Computed values

Task: estimate the r2SCAN+rVV10 result for orthorhombic C₃H₆P₂O₃ (No. 31).
Answer: hole effective mass along the c axis 3.0 mₑ, m_h* along b 25 mₑ and m_h* along a 33 mₑ

Task: estimate the r2SCAN+rVV10 result for triclinic Se₇Sn₃ (No. 1).
Answer: density 5.69 g/cm^3, formation energy ΔE_cp relative to the most competing phases 10 meV atom⁻¹ and crystal binding energy relative to isolated atoms 3.32 eV/atom